First-principles data

## HfTiB4 [P6/mmm], 1 + 1 superlattice
WC results
mean atomic volume: 9.1 Å3/atom

## tetragonal Ag₅(PO₄)Se [P4/nmm], F_Se defect, in the growth that favours it most
r2SCAN with HSE06 band edges results
defect formation energy at mid-gap: 1.25 eV

## monoclinic K₂ScSbTe₄ [P2/m]
r2SCAN+rVV10 results
conduction-band effective mass: 0.42 m_e

## I-42d ZnSnSb2(110) on F-43m ScPdSb(110)
r2SCAN+rVV10 results
work of separation per unit area: 1.83 J/m^2
minimum distance across the interface d_min: 2.68 Å
interface dipole: 0.20 eV

## 2H-tungsten diselenide [P6₃/mmc], Ru_W defect, in the growth that favours it most
r2SCAN+rVV10 with HSE06 band edges results
defect formation energy at mid-gap: 1.81 eV

## C15b ZrNi₅
r2SCAN results
Zr 4d projected DOS at the Fermi level (states/eV per Zr atom): 0.31
Ni 3d projected DOS at the Fermi level (states/eV per Ni atom): 0.69

## tetragonal LaZn₃In [I4mm]
PBEsol results
lowest zone-center optical phonon frequency (negative if imaginary): 32.26 cm^-1

## Sr3Sc2O6 [I4/mmm], Sr vacancy, site 4e at 0 0 0.18
r2SCAN with HSE06 band edges results
remark: further charges may be stable
ZPL energy for electron capture by the -1 charge state: 3.24 eV
E_rel (e⁻ capture at q = -1): 0.91 eV
mean phonon energy ħω for electron capture at q = -1: 57 meV
HR factor S, lower limit (e⁻ capture, charge state -1): 16.0
classical NMP barrier (e⁻ capture, initial charge state -1): 1.50 eV
PL peak position for radiative electron capture by the -1 charge state: 2.33 eV